Calculated properties

CaScBi (space group I4/mmm) by revTPSS (remark: the magnetic order is undecided) => magnetic moment 0.22 Bohr magnetons per atom
KAg2RhCl6 (space group R-3) by r²SCAN+rVV10 => EFG tensor eigenvalue Vzz for K -0.73 ×10²¹ V/m², electric field gradient asymmetry η at the potassium nucleus 0.00, K NQCC (absolute value) 1.07 MHz, highest pure quadrupole resonance frequency of potassium 0.536 MHz, EFG tensor eigenvalue Vzz for Ag 4.82 ×10²¹ V/m², electric field gradient asymmetry η at the silver nucleus 0.00